formula	symmetry	theory	remark	result
Ba2PtH4	#139	DFT (LDA)	-	unit-cell volume (14 atoms) 225.6 Å³
K2CuBrCl6	#139	DFT (r2SCAN)	-	unit-cell volume (Z = 2) 572.3 Å³
InAl3SbAs3	P3m1	MS-B86bl	-	unit-cell volume 210.3 Å³; number of formula units Z 1
Al2C	Fm-3m	DFT (r2SCAN)	-	unit-cell volume (12 atoms) 153.7 Å³
Cd2Hg2S3Te	#156	DFT (PBEsol)	-	unit-cell volume 217.9 Å³; number of formula units Z 1
KNaInAlF6	F-43m	r2SCAN+rVV10	-	unit-cell volume 540.4 Å³; number of formula units Z 4; volume per atom 13.51 Å³
InGaAlN3	#8	PET-OMat-S (machine-learned potential)	-	unit-cell volume (Z = 2) 151.5 Å³; volume per atom 12.63 Å³
SrRuFeO6	P-31m	MACE-MPA-0 (machine-learned potential)	not the ground state	unit-cell volume (Z = 2) 252.3 Å³; volume per atom 14.02 Å³
HfRh2Cu	#123	DFT (PBEsol)	-	unit-cell volume 57.21 Å³; number of formula units Z 1
HfSSe	#156	optB88-vdW	-	unit-cell volume 71.94 Å³; number of formula units Z 1; volume per atom 23.98 Å³
CsCl-type PdAl	-	LAK	-	unit-cell volume 29.44 Å³; number of formula units Z 1
Nb3RuCN3	Pm	hybrid DFT (HSE06)	-	unit-cell volume (8 atoms) 84.51 Å³
Si3Ge5	#25	DFT (PBEsol)	-	unit-cell volume 173.2 Å³; number of atoms in the cell 8
Mn2TiSnO6	#146	LDA+U	-	unit-cell volume (hexagonal axes) 332.6 Å³; number of atoms in the cell 30
CsRb3Se2	P-4m2	N12	-	unit-cell volume 270.5 Å³; number of atoms in the cell 6
Lu4Te3S3	#6	PET-MAD-S 1.6 (machine-learned potential)	-	unit-cell volume 286.7 Å³; number of formula units Z 1